Cu3(CO3)2(OH)2 (P2_1/c, No. 14), at 300 K by DFT (r2SCAN) => third-order anharmonic force in classically sampled thermal configurations as a percent of the harmonic force 14
Ta4WMo3 (Pmmm, No. 47) by DFT (r2SCAN) => free-carrier plasma frequency 7.50 eV, root mean square (RMS) electron velocity on the Fermi surface 7.51 ×10⁵ m/s, ρλ 7.28 ×10⁻¹⁶ Ω m², smallest principal plasma frequency 7.01 eV, Drude plasma energy (maximum over directions) 7.90 eV, ρ × λ (best axis) 6.48 ×10⁻¹⁶ Ω m²
Ti3VC2P2 (P-3m1, No. 164), +2.4% uniaxial strain along [0001] by hybrid DFT (HSE06) => average volume per atom 12.0 Å3/atom
InSb3S6 (P21/m) by r²SCAN+rVV10 => electron effective mass m* 0.67 m_0